orthorhombic tantalum tungsten boride TaWB2 (Pmc2_1) by r²SCAN → imaginary part of the interband dielectric function at 0.5 eV 81, imaginary part of the interband dielectric function at 0.75 eV 68, imaginary part of the interband dielectric function at 1 eV 37, imaginary part of the interband dielectric function at 1.25 eV 26, imaginary part of the interband dielectric function at 1.5 eV 23, imaginary part of the interband dielectric function at 2 eV 15
Ni(111)/anti-rutile-structured Ti2N(110) by r2SCAN+rVV10 (remark: this method failed its lab check) → work of interfacial separation per unit area 3.82 J m⁻², adhesion energy Wad (capped at twice the metal's surface energy) 3.82 J m⁻², θc 57 °
trigonal sodium silver ruthenium fluoride NaAgRuF6 (P-31c) by HSE06 → calculated band-gap energy 2.07 eV
HfPtNiZn (I-4m2), (100) surface, 9.9 Å film by r²SCAN → DOS within ~0.2 eV of EF 0.627 states/eV per atom
monoclinic Pb6Zn4Se2TeS7 (Pm) by r²SCAN → formation energy from the elements -0.65 eV atom⁻¹
monoclinic intermetallic SrCaPd (P2_1/c) by r²SCAN → Ca quadrupolar coupling constant CQ (absolute value) 2.50 MHz, highest ν_NQR(Ca) 0.527 MHz, principal EFG component Vzz at the Pd site 6.76 ×10²¹ V/m², (Vxx − Vyy)/Vzz at the Pd site 0.63, Pd quadrupolar coupling constant CQ (absolute value) 108 MHz, highest ν_NQR(Pd) 30.4 MHz
BaB4O7 (Pmn21) by r²SCAN (remark: signs depend on the cell's orientation) → nonlinear optical coefficient d33 -1.87 pm/V, nonlinear optical coefficient d31 0.97 pm/V, nonlinear optical coefficient d32 0.62 pm/V
monoclinic RbCm(SO4)2 (P2/c) by r²SCAN → E_above_hull 0.0 meV per atom, atomisation energy per atom 4.97 eV atom⁻¹, density ρ 4.76 g cm⁻³, net magnetic moment 0.00 μB per formula unit, spin-orbit-corrected formation energy per atom -2.196 eV atom⁻¹
trigonal titanium tin oxide Ti2SnO6 (P-31m), Va_O defect by r2SCAN with HSE06 band edges (remark: further charges may be stable) → trap level Et − Ev (0/+2) 2.69 eV, trap depth Ec − Et (0/+2) 0.78 eV
tetragonal manganese titanium nitride MnTiN (P4/nmm), double counting: fixed, bands: pbesol, kelvin: 600 by PBEsol+DMFT at 600 K with a fixed double counting → share of the density of states projected onto magnetic ions at the poorer gap edge in dynamical mean-field theory (0 if there is no gap or a wide band sets it) 0.00 %
orthorhombic KBBr4 (Pmn2_1) by HSE06 → calculated minimum vertical gap between the valence and conduction bands 5.99 eV, calculated energy gap including spin-orbit interaction 5.88 eV
triclinic C8H9NO4S (P-1) by r2SCAN+rVV10 → compression modulus 12 GPa
rhombohedral BaGa2O(BO3)2 (R32) by r²SCAN → E_above_hull 55 meV per atom, atomisation energy per atom 5.85 eV atom⁻¹, density ρ 3.63 g cm⁻³
Mn2MoO6 (P42/mnm) by r2SCAN+U → calculated energy gap for the semiconducting spin direction 2.78 eV
monoclinic Ba2SiO2S2 (P2_1/m) by r²SCAN → average Ba vibrational frequency ωav 92 1/cm, average Si vibrational frequency ωav 492 1/cm, average O vibrational frequency ωav 411 1/cm, average S vibrational frequency ωav 228 1/cm
tetragonal lanthanum aluminum tungsten nitride La2AlWN5 (P4_2/mbc) by r²SCAN → formation energy from the elements -1.33 eV atom⁻¹
tetragonal AgZnAsO4 (I-4), F_O defect by r2SCAN with HSE06 band edges → trap level Et − Ev (−1/+1) 2.07 eV, trap depth Ec − Et (−1/+1) 0.73 eV
monoclinic intermetallic Sr2Ga (C2/m) by r2SCAN+rVV10 → worst-axis resistivity scaling figure of merit ρ0 × λ 78.6 ×10⁻¹⁶ Ω m²
V3Te2 (I4/mmm) by r2SCAN+rVV10 → total spin moment (SOC included) 0.75 μB per formula unit
hexagonal intermetallic Ba2PdAl3 (P6_3/mmc) by r²SCAN → N_5d(EF) of Ba in states/(eV·Ba atom) 0.57, N_4d(EF) of Pd in states/(eV·Pd atom) 0.19, N_3p(EF) of Al in states/(eV·Al atom) 0.55
orthorhombic strontium bismuth telluride Sr2BiTe (Cmcm) by r2SCAN+rVV10 → bare intraband plasma frequency ħω_p 2.31 eV, lowest of the three principal unscreened plasma energies 0.99 eV, lowest plasmon energy 1.16 eV, width of the transparent region above the plasmon frequency 0.11 eV, absorptance averaged over the solar spectrum in the opaque limit 69 %, daylight transmittance of a 10 nm film 50 %
tetragonal intermetallic TaPdNi2 (P4/mmm) by r²SCAN → elastic stiffness coefficient c44 126.6 GPa
hexagonal TaSi2 by r²SCAN → average on-site force constant of Ta 299 N/m, average on-site force constant of Si 169 N/m
rhombohedral silver scandium zirconium sulfide Ag3Sc3ZrS8 (R-3m), holes in the valence band by r2SCAN + spin-orbit coupling → Seebeck coefficient S at T = 300 K and doping concentration 1e+18 cm⁻³ 651 uV/K, Seebeck coefficient S at T = 300 K and doping concentration 1e+19 cm⁻³ 453 uV/K, Seebeck coefficient S at T = 300 K and doping concentration 1e+20 cm⁻³ 254 uV/K, Seebeck coefficient S at T = 300 K and doping concentration 1e+21 cm⁻³ 70 uV/K